Crystal  Method  Remark  Calculated E_g,ins [eV]
amorphous La0.8Al0.2O1.29N0.14 on 4H-SiC  dielectric-dependent PBE0  a learned potential made the glass  4.171
a-Ga₀.₈Zr₀.₂O₁.₆ in contact with 4H-SiC  dielectric-dependent PBE0  a learned potential made the glass  5.126
a-Zr₀.₈P₀.₂O₁.₂₈N₀.₅₅ in contact with GaN  dielectric-dependent PBE0  a learned potential made the glass  4.434
a-Sc₀.₆B₀.₄O₁.₅ in contact with GaN  dielectric-dependent PBE0  a learned potential made the glass  7.00
a-B₀.₆Lu₀.₄O₁.₀₉N₀.₂₇ in contact with SiGe  dielectric-dependent PBE0  a learned potential made the glass; this method failed its lab check  6.143
a-Si₀.₈Ga₀.₂O₁.₉ in contact with Ge  dielectric-dependent PBE0  a learned potential made the glass; this method failed its lab check  8.219
a-Hf₀.₈Si₀.₂O₂ in contact with Ge  dielectric-dependent PBE0  a learned potential made the glass; this method failed its lab check  6.598
amorphous Ti0.9Sc0.1O1.95 on GaN  dielectric-dependent PBE0  a learned potential made the glass  4.766
a-AlO₁.₀₉N₀.₂₇ in contact with WSe₂ monolayer  dielectric-dependent PBE0  a learned potential made the glass; this method failed its lab check  5.926
a-La₀.₉Zn₀.₁O₁.₄₅ in contact with Ga₂AsP  dielectric-dependent PBE0  a learned potential made the glass; this method failed its lab check  5.144
amorphous Lu2Zr2O7 on GaN  dielectric-dependent PBE0  a learned potential made the glass  5.847
amorphous Sc0.6La0.4O1.5 on Si  dielectric-dependent PBE0  a learned potential made the glass; this method failed its lab check  5.618
a-Si₀.₈Zr₀.₂O₂ in contact with MoS₂ monolayer  dielectric-dependent PBE0  a learned potential made the glass; this method failed its lab check  8.981
a-Al₀.₉La₀.₁O₁.₅ in contact with 4H-SiC  dielectric-dependent PBE0  a learned potential made the glass  7.065
a-Al₀.₈P₀.₂O₁.₇ in contact with GaN  dielectric-dependent PBE0  a learned potential made the glass  8.12
a-Sc₂Si₂O₇ in contact with MoS₂ monolayer  dielectric-dependent PBE0  a learned potential made the glass; this method failed its lab check  7.461